Calculations on V4ReCu3As4 [I4mm] with PBEsol+DMFT yield an electronic specific-heat coefficient γ of 24.98 mJ/(mol K²).
Calculations on TaVSi [No. 189] with PBEsol+DMFT yield an electronic specific-heat coefficient γ of 13.026 mJ/(mol K²).
Calculations on Hf$_{2}$ZrTiN$_{2}$ [No. 38] with PBEsol+DMFT yield an electronic specific-heat coefficient γ of 7.620 mJ/(mol K²).
With PBEsol+DMFT, we obtain for PdNi$_{6}$Sn$_{4}$ [No. 156] an electronic specific-heat coefficient γ of 22.81 mJ/(mol K²).
With PBEsol+DMFT, we obtain for VPt4 [C2/m] (on the lattice of VAu4) an electronic specific-heat coefficient γ of 21.005 mJ/(mol K²).
Calculations on Sr$_{2}$CuPd$_{3}$P$_{4}$ [No. 115] (cell parameters taken from Sr$_{2}$CuNi$_{3}$P$_{4}$) with PBEsol+DMFT yield an electronic specific-heat coefficient γ of 8.17 mJ/(mol K²).
With PBEsol+DMFT, we obtain for HfNb [P21/m] an electronic specific-heat coefficient γ of 7.092 mJ/(mol K²).
Calculations on ZrTaCoSi$_{2}$ [No. 119] with PBEsol+DMFT yield an electronic specific-heat coefficient γ of 26.720 mJ/(mol K²).
Calculations on Sc$_{2}$RuAu [No. 225] with PBEsol+DMFT yield an electronic specific-heat coefficient γ of 5.372 mJ/(mol K²).
Calculations on a (100) film of Rh2CoSe6 (about 9 Å thick (on the ordered crystal's own axes), with S for the outermost Se) with PBEsol+DMFT yield an electronic specific-heat coefficient γ of 31.923 mJ/(mol K²).
With PBEsol+DMFT, we obtain for CoGa$_{2}$ [No. 70] an electronic specific-heat coefficient γ of 5.019 mJ/(mol K²).
With PBEsol+DMFT, we obtain for Fe3Ge [Pm-3m] an electronic specific-heat coefficient γ of 138.04 mJ/(mol K²).
With PBEsol+DMFT, we obtain for a (001) slab of Ni$_{3}$Bi$_{2}$Te$_{2}$ [No. 12] (film thickness 11.5 Å) an electronic specific-heat coefficient γ of 12.901 mJ/(mol K²).
Calculations on CaScNi$_{2}$As$_{2}$ [No. 164] with PBEsol+DMFT yield an electronic specific-heat coefficient γ of 9.120 mJ/(mol K²).
With PBEsol+DMFT, we obtain for Ti$_{3}$Mn$_{2}$Fe [No. 123] an electronic specific-heat coefficient γ of 13.752 mJ/(mol K²).
Calculations on HgCoS$_{2}$ [No. 166] with PBEsol+DMFT yield an electronic specific-heat coefficient γ of 7.120 mJ/(mol K²).
With PBEsol+DMFT, we obtain for PdV$_{2}$Se$_{6}$ [No. 12] an electronic specific-heat coefficient γ of 27.567 mJ/(mol K²).
Calculations on Hf$_{4}$FeCuP$_{2}$ [No. 6] (uniaxial [001] strain of +3%, laterally clamped) with PBEsol+DMFT yield an electronic specific-heat coefficient γ of 13.760 mJ/(mol K²).
Calculations on Zr$_{8}$FeCoZn$_{2}$ [No. 139] with PBEsol+DMFT yield an electronic specific-heat coefficient γ of 36.80 mJ/(mol K²).
Calculations on Rh$_{2}$Co$_{4}$AlGa$_{5}$ [No. 139] with PBEsol+DMFT yield an electronic specific-heat coefficient γ of 24.22 mJ/(mol K²).
With PBEsol+DMFT, we obtain for TiPt2Se3Te3 [P3m1] an electronic specific-heat coefficient γ of 9.621 mJ/(mol K²).
Calculations on CaRh$_{2}$B$_{2}$ [No. 70] with PBEsol+DMFT yield an electronic specific-heat coefficient γ of 2.190 mJ/(mol K²).
With PBEsol+DMFT, we obtain for TiTa$_{2}$VS$_{8}$ [No. 10] an electronic specific-heat coefficient γ of 43.28 mJ/(mol K²).
With PBEsol+DMFT, we obtain for HfTi2W2N5 [R3m] an electronic specific-heat coefficient γ of 11.28 mJ/(mol K²).
Calculations on CaRuN3 [Cmcm] with PBEsol+DMFT yield an electronic specific-heat coefficient γ of 5.860 mJ/(mol K²).
With PBEsol+DMFT, we obtain for Co$_{5}$RuNi$_{6}$Cu$_{3}$ [No. 157] an electronic specific-heat coefficient γ of 131.52 mJ/(mol K²).
With PBEsol+DMFT, we obtain for TiTaAl [No. 194] an electronic specific-heat coefficient γ of 3.195 mJ/(mol K²).
Calculations on ZrRuRhGa [No. 216] (+3.38% [110]/[001] shear strain) with PBEsol+DMFT yield an electronic specific-heat coefficient γ of 0.888 mJ/(mol K²).
With PBEsol+DMFT, we obtain for Ru$_{2}$CoNi [No. 47] an electronic specific-heat coefficient γ of 24.552 mJ/(mol K²).
With PBEsol+DMFT, we obtain for the (11-20) surface of LaCo2 [P6/mmm] (5.8 Å film) an electronic specific-heat coefficient γ of 61.71 mJ/(mol K²).
With PBEsol+DMFT, we obtain for Ti$_{6}$N [No. 162] an electronic specific-heat coefficient γ of 19.411 mJ/(mol K²).
With PBEsol+DMFT, we obtain for TiMo2SSe5 [P3m1] an electronic specific-heat coefficient γ of 8.982 mJ/(mol K²).